First-principles data

Crystal  Symmetry  Theory  Result
MoPt2-type VPt2  -  PET-MAD-S 1.6 (machine-learned potential)  cell volume 86.53 Å³; number of formula units Z 2
In2NAs  P-4m2  SCAN  unit cell volume 84.76 Å³; number of atoms in the cell 4